{"formula": "Ba2O12Pt3Sb", "sg": "R-3m", "xc": "r²SCAN", "unit cell volume (hexagonal axes, 54 atoms) [Å³]": 758.2}
{"formula": "calcite-type indium borate", "xc": "r²SCANh", "unit cell volume (hexagonal axes) [Å³]": 312.0, "number of formula units Z": 6}
{"formula": "Rh4Sb6Se3Sn3", "sg": "R3", "xc": "r²SCAN+rVV10", "unit cell volume (hexagonal axes, Z = 3) [Å³]": 1140}
{"formula": "I6Li2Pd", "sg": "P-31m", "xc": "HSE06+D3", "unit cell volume (9 atoms) [Å³]": 302.0}
{"formula": "NaLiSn2I6", "sg": "R3", "xc": "HISS+SOC", "unit cell volume (hexagonal axes) [Å³]": 1196, "number of formula units Z": 3, "volume per atom [Å³]": 39.88}
{"formula": "Ge2PtTi", "sg": "Pmc21", "xc": "optB88-vdW", "unit cell volume [Å³]": 137.9, "number of atoms in the cell": 8}
{"formula": "CuPt-ordered AlAs2Ga", "sg": "R3m", "xc": "GFN1-xTB (tight binding)", "unit cell volume (hexagonal axes, 12 atoms) [Å³]": 273.9}
{"formula": "Cu2F10Mn3", "sg": "P-1", "xc": "r²SCAN+U", "unit cell volume (Z = 1) [Å³]": 190.1, "volume per atom [Å³]": 12.67}
{"formula": "CHf2O", "sg": "R-3m", "xc": "SevenNet-l3i5 (machine-learned potential)", "unit cell volume (hexagonal axes) [Å³]": 150.0, "number of formula units Z": 3}
{"formula": "Br4CaPb", "sg": "P21212", "xc": "rev-vdW-DF2", "unit cell volume (Z = 2) [Å³]": 413.5, "volume per atom [Å³]": 34.46}
{"formula": "HfNiPtZn", "sg": "F-43m", "xc": "PET-OMat-S (machine-learned potential)", "unit cell volume (16 atoms) [Å³]": 246.1}
{"formula": "FeMnPt2", "sg": "I4/mmm", "xc": "r²SCAN", "unit cell volume (8 atoms) [Å³]": 115.9}
{"formula": "PtMoS4", "sg": "C2/m", "xc": "GFN1-xTB (tight binding)", "remark": "doubtful: it relaxed to a cell whose proportions differ from the given one's by over 8%", "unit cell volume (12 atoms) [Å³]": 208.3, "volume per atom [Å³]": 17.36}
{"formula": "ZnScAlSSe3", "sg": "P1", "xc": "LDA", "unit cell volume (7 atoms) [Å³]": 167.3}
{"formula": "Sn5O8", "sg": "P42/m", "xc": "r²SCAN", "unit cell volume (26 atoms) [Å³]": 373.6}
{"formula": "Mg2Pb3S3Se2", "sg": "R-3m", "xc": "r²SCAN", "unit cell volume (hexagonal axes) [Å³]": 723.6, "number of formula units Z": 3}